Mn2Te3O9 (P63/m) by PBE+U (remark: another spin order may be lower) -> magnetic moment 7.99 μB/formula unit